First-principles data

At the PBEsol+DMFT level, TiV2Mo (F-43m) shows an electronic heat capacity coefficient of 25.584 mJ/(mol K²).

According to r2SCAN, monoclinic Ca3Hf2TaN6 (C2/m) has an E_hull of 0.0 meV atom⁻¹, an atomisation energy per atom of 6.34 eV atom⁻¹, a density of states at the Fermi level of 0.15 per eV per atom, an unenhanced Sommerfeld coefficient γ of 4.1 mJ/(mol K²), a density ρ of 8.14 g cm⁻³ and an E_form (SOC) of -1.694 eV atom⁻¹.